Calculated properties

compound & symmetry & functional & remark & direction-averaged Drude plasma frequency [eV] & ρλ along the c-axis [10⁻¹⁶ Ω m²] \\
\hline
rhombohedral RhPdO$_2$ & R$\bar{3}$m & DFT (r2SCAN) & doubtful: two programs disagree under PBEsol & 3.381 & 4983 \\